First-principles data

- monolayer ZrNCl stacked on monolayer MoTe₂: r2SCAN+rVV10 with HSE06 band edges (remark: this method failed a lab check: barrier for holes) Ev(MoTe₂) - Ev(ZrNCl) 2.38 eV
- monolayer MoSe₂ stacked on monolayer WS₂: r2SCAN+rVV10 with HSE06 band edges (remark: this method failed a lab check: barrier for holes) Ev(WS₂) - Ev(MoSe₂) -0.224 eV
- monolayer SnSb₂Te₄ stacked on monolayer GaSe: r2SCAN+rVV10 with HSE06 band edges (remark: this method failed a lab check: barrier for holes) Ev(GaSe) - Ev(SnSb₂Te₄) -1.34 eV
- monolayer ZrSSe stacked on monolayer SiH: r2SCAN+rVV10 with HSE06 band edges (remark: unreliable, as it has next to no gap; this method failed a lab check: barrier for holes) Ev(SiH) - Ev(ZrSSe) 0.764 eV
- monolayer PtSeTe stacked on monolayer WSe₂: r2SCAN+rVV10 with HSE06 band edges (remark: this method failed a lab check: barrier for holes) Ev(WSe₂) - Ev(PtSeTe) -0.392 eV
- SnSe2 on WSSe: r2SCAN+rVV10 with HSE06 band edges (remark: unreliable, as it has next to no gap; this method failed a lab check: barrier for holes) Ev(WSSe) - Ev(SnSe₂) 1.25 eV
- monolayer PbFI stacked on monolayer WTe₂: r2SCAN+rVV10 with HSE06 band edges (remark: this method failed a lab check: barrier for holes) Ev(WTe₂) - Ev(PbFI) 2.278 eV
- monolayer LaOCl stacked on monolayer MoTe₂: r2SCAN+rVV10 with HSE06 band edges (remark: this method failed a lab check: barrier for holes) Ev(MoTe₂) - Ev(LaOCl) 3.01 eV
- monolayer ZrSeS stacked on monolayer HfNCl: r2SCAN+rVV10 with HSE06 band edges (remark: this method failed a lab check: barrier for holes) Ev(HfNCl) - Ev(ZrSeS) -1.19 eV
- monolayer ZnPS₃ stacked on monolayer In2Se3-oct: r2SCAN+rVV10 with HSE06 band edges (remark: this method failed a lab check: barrier for holes) Ev(In₂Se₃-oct) - Ev(ZnPS₃) -0.107 eV
- monolayer ZrSe₂ stacked on monolayer Sb₂Te₃: r2SCAN+rVV10 with HSE06 band edges (remark: this method failed a lab check: barrier for holes) Ev(Sb₂Te₃) - Ev(ZrSe₂) 0.658 eV
- PtTeS on WSeTe: r2SCAN+rVV10 with HSE06 band edges (remark: unreliable, as it has next to no gap; this method failed a lab check: barrier for holes) Ev(WSeTe) - Ev(PtTeS) 1.32 eV